Computed values

formula & symmetry & method & result \\
\hline
Y$_3$Sc$_3$IrSi$_2$ & P$\bar{6}$2m, no. 189 & r²SCAN & principal component of the electric field gradient at the yttrium site 0.84 ×10²¹ V/m²; η of the EFG at Y 0.17; principal component of the electric field gradient at the scandium site 2.73 ×10²¹ V/m²; η of the EFG at Sc 0.36; absolute value of eQV_zz/h at the scandium nucleus 14.5 MHz; highest nuclear quadrupole resonance frequency of scandium 3.07 MHz \\
La$_8$Co$_2$N & C2/m, no. 12 & r²SCAN & principal component of the electric field gradient at the cobalt site -5.15 ×10²¹ V/m²; η of the EFG at Co 0.55; absolute value of eQV_zz/h at the cobalt nucleus 52.3 MHz; highest nuclear quadrupole resonance frequency of cobalt 10.9 MHz; principal component of the electric field gradient at the nitrogen site 0.75 ×10²¹ V/m²; η of the EFG at N 0.12 \\
Mg$_2$NiIn & P6$_3$/mmc, no. 194 & r²SCAN & principal component of the electric field gradient at the magnesium site -0.69 ×10²¹ V/m²; η of the EFG at Mg 0.00; absolute value of eQV_zz/h at the magnesium nucleus 3.33 MHz; highest nuclear quadrupole resonance frequency of magnesium 1.00 MHz; principal component of the electric field gradient at the nickel site -0.46 ×10²¹ V/m²; η of the EFG at Ni 0.00 \\
Zr$_2$Ni$_2$Pd$_2$InAl & P$\bar{4}$m2, no. 115 & r²SCAN & principal component of the electric field gradient at the aluminum site 0.19 ×10²¹ V/m²; η of the EFG at Al 0.00; absolute value of eQV_zz/h at the aluminum nucleus 0.671 MHz; highest nuclear quadrupole resonance frequency of aluminum 0.201 MHz \\
Ca$_3$In$_3$Al & C2/m, no. 12 & r²SCAN & principal component of the electric field gradient at the aluminum site 1.16 ×10²¹ V/m²; η of the EFG at Al 0.02; absolute value of eQV_zz/h at the aluminum nucleus 4.13 MHz; highest nuclear quadrupole resonance frequency of aluminum 1.24 MHz \\
BaSrNbO$_4$ & I4mm, no. 107 & r²SCAN & principal component of the electric field gradient at the barium site -6.45 ×10²¹ V/m²; η of the EFG at Ba 0.00; absolute value of eQV_zz/h at the barium nucleus 36.8 MHz; highest nuclear quadrupole resonance frequency of barium 18.4 MHz; principal component of the electric field gradient at the strontium site -4.00 ×10²¹ V/m²; η of the EFG at Sr 0.00 \\
SrLaPt$_2$Zn$_2$ & P$\bar{3}$m1, no. 164 & r²SCAN & principal component of the electric field gradient at the strontium site -4.27 ×10²¹ V/m²; η of the EFG at Sr 0.00; absolute value of eQV_zz/h at the strontium nucleus 31.5 MHz; highest nuclear quadrupole resonance frequency of strontium 5.25 MHz; principal component of the electric field gradient at the lanthanum site -4.34 ×10²¹ V/m²; η of the EFG at La 0.00 \\
Hf2CAs & R3m & r²SCAN & principal component of the electric field gradient at the carbon site 0.08 ×10²¹ V/m²; η of the EFG at C 0.00; principal component of the electric field gradient at the arsenic site -1.83 ×10²¹ V/m²; η of the EFG at As 0.00; absolute value of eQV_zz/h at the arsenic nucleus 13.7 MHz; highest nuclear quadrupole resonance frequency of arsenic 6.87 MHz \\
AgVF$_5$ & C2/c, no. 15 & r²SCAN+U & principal component of the electric field gradient at the silver site -2.91 ×10²¹ V/m²; η of the EFG at Ag 0.89; principal component of the electric field gradient at the vanadium site -6.24 ×10²¹ V/m²; η of the EFG at V 0.02; absolute value of eQV_zz/h at the vanadium nucleus 7.84 MHz; highest nuclear quadrupole resonance frequency of vanadium 1.68 MHz \\
BaPt5 & P6/mmm & r²SCAN & principal component of the electric field gradient at the barium site 11.0 ×10²¹ V/m²; η of the EFG at Ba 0.00; absolute value of eQV_zz/h at the barium nucleus 63.0 MHz; highest nuclear quadrupole resonance frequency of barium 31.5 MHz \\
K3Co(NO2)6 & Fm-3 & r²SCAN+U & principal component of the electric field gradient at the cobalt site 0.00 ×10²¹ V/m²; principal component of the electric field gradient at the nitrogen site -7.98 ×10²¹ V/m²; η of the EFG at N 0.30; absolute value of eQV_zz/h at the nitrogen nucleus 3.95 MHz; highest nuclear quadrupole resonance frequency of nitrogen 3.26 MHz; principal component of the electric field gradient at the oxygen site -20.9 ×10²¹ V/m² \\
Ga$_2$CrVO$_6$ & R3, no. 146 & r²SCAN+U & principal component of the electric field gradient at the chromium site 0.33 ×10²¹ V/m²; η of the EFG at Cr 0.00; absolute value of eQV_zz/h at the chromium nucleus 1.18 MHz; highest nuclear quadrupole resonance frequency of chromium 0.590 MHz; principal component of the electric field gradient at the vanadium site 9.01 ×10²¹ V/m²; η of the EFG at V 0.00 \\